First-principles data

1. Ga4NPAs2 (P-4m2): SOGGA11 volume of the unit cell (Z = 1) 150.8 Å³
2. NaTl-type LiGa: PBEsol (remark: doubtful) conventional cell volume (Z = 8) 239.4 Å³
3. ScSb₃Se₄S₂ (Pm): rev-vdW-DF2 volume of the unit cell 256.9 Å³, number of formula units Z 1
4. SrMnWO₆ (P2₁/c): r²SCAN+U unit cell volume 433.4 Å³, number of atoms in the cell 36, volume per atom 12.04 Å³
5. Ca2Ti3O8 (C2/m): PBE0 unit cell volume 318.5 Å³, number of atoms in the cell 26
6. BaMgRh₂N₂ (P4/mmm): PBEsol volume of the conventional unit cell 106.1 Å³, number of formula units Z 1
7. BaNiCu2 (R3m): r2SCAN cell volume (hexagonal axes, Z = 3) 246.2 Å³, volume per atom 20.51 Å³
8. Ti₂Pt₂SiGe (P-4m2): PBE cell volume V 105.2 Å³, number of formula units Z 1
9. IrPt (P-6m2): PBE unit-cell volume 30.21 Å³, number of formula units Z 1, volume per atom 15.11 Å³
10. CoAuCu (P3m1): PBEsol unit cell volume 39.93 Å³, number of atoms in the cell 3
11. hcp Zn (P63/mmc): PBEsol unit-cell volume (2 atoms) 28.41 Å³
12. Sc₃PtIn₂ (Cmmm): r2SCAN unit cell volume 500.4 Å³, number of formula units Z 4
13. potassium iododichloride (C2/c): PET-MAD-S 1.6 (machine-learned potential) unit cell volume (16 atoms) 602.5 Å³
14. SnSi9 (I-4): LDA volume of the unit cell 412.8 Å³, number of formula units Z 2
15. WMoGeSi3 (Cm): PBEsol volume of the conventional unit cell (12 atoms) 164.9 Å³
16. GaWO₄F (P4/nmm): HSE06 conventional cell volume (14 atoms) 186.2 Å³, volume per atom 13.30 Å³